Formula  Functional  Spectral width of the hyperbolic region [eV]  Chroma C*  CIE L*  a*  CIELAB b*  Minimum principal-axis plasma energy ħω_p,min [eV]
Heusler Rh2HfAl  r2SCAN meta-GGA  0.00  12  70  8  9  4.67